First-principles data

MoW₃V₂O₁₇ (P1̄, triclinic) | DFT-r2SCAN | magnetic moment 0.00 μB per formula unit
HfBaP₂ (R3̄m, rhombohedral) | DFT-HSE06 | magnetic moment 0.00 μB per formula unit
Sc2RuAl (Fm-3m) | DFT-r2SCAN | magnetic moment per formula unit 0.00 μB
VKHFI₂ (Pmmm, orthorhombic) | DFT-PBEsol (remark: another spin order may be lower) | total spin moment 2.00 μB/formula unit
L21 InPt₂Sc | DFT-PBEsol | magnetic moment per formula unit 0.00 μB
InIrO4 (P21/c) | r2SCAN+rVV10 | total magnetization 0.00 μB per formula unit
Os₂Mn₃Nb (C2/m, monoclinic) | DFT-r2SCAN | net moment per formula unit 0.00 μB
InCr₂Cl₆ (P3̄1m, trigonal) | DFT-r2SCAN (remark: another spin order may be lower) | net moment 7.00 μB/formula unit
Gd2Pd2Cd (P4/mbm) | DFT-r2SCAN | magnetic moment per formula unit 0.00 μB
Ca3MgHf2Zr2O12 (P42/n) | DFT-r2SCAN | magnetic moment 0.00 μB per formula unit
BaSr15Sc32O64 (Fmm2) | DFT-r2SCAN | total magnetic moment 0.00 μB/formula unit
ThB₂C (Pmma, orthorhombic) | r2SCAN+rVV10 | net magnetic moment 0.00 μB/formula unit
BeCdO₂ (I4̄2d, tetragonal) | DFT-r2SCAN | net moment 0.00 μB/formula unit
C₂₄H₂₆Cl₂CoN₄O₁₆ (P1̄, triclinic) | r2SCAN+rVV10 | magnetic moment 3.00 μB/formula unit
FeBiB₂O₆ (R3̄, rhombohedral) | DFT-r2SCAN (remark: not the ground state) | magnetic moment per formula unit 5.0 μB
Co₂NbW₆Ta₃ (Immm, orthorhombic) | DFT-r2SCAN (remark: another spin order may be lower) | total spin moment per formula unit 3.43 μB
PbFe₂Ba₃O₉ (P3̄m1, trigonal) | DFT-PBEsol (remark: not the ground state) | total magnetization 7.39 μB per formula unit
BaNiBiO6 (P312) | r2SCAN+rVV10 (remark: another spin order may be lower) | net magnetic moment 1.00 μB per formula unit
CuFeVO5 (C2/c) | r2SCAN+rVV10 | total spin moment 0.00 μB/formula unit
RhNiCl₆ (C2, monoclinic) | PBE+D3(BJ) (remark: another spin order may be lower) | total magnetization 1.00 μB per formula unit
MnBaSb₂ (I4/mmm, tetragonal) | DFT-PBE (remark: not the ground state) | total magnetic moment 4.25 μB/formula unit
ZrMg (P4/nmm, tetragonal) | DFT-r2SCAN | magnetic moment 0.00 μB per formula unit
PdSeS (Pc, monoclinic) | vdW-DF3-opt2 | net moment 0.00 μB/formula unit
Na3Tl3PuBr8 (R-3m) | r2SCAN+U | total spin moment 0.00 μB/formula unit